[r²SCAN] Na2GdCl5 (space group Pnma): rms displacement at 298 K (Na, a) = 0.189 Å, rms displacement at 298 K (Na, b) = 0.222 Å, rms displacement at 298 K (Na, c) = 0.230 Å, rms displacement at 298 K (Gd, a) = 0.119 Å, rms displacement at 298 K (Gd, b) = 0.101 Å, rms displacement at 298 K (Gd, c) = 0.115 Å
[r²SCAN] Y6SiAs2S3 (space group C2/m): permittivity at 633 nm (ε1) = 4.9, permittivity at 633 nm (ε2) = 6.0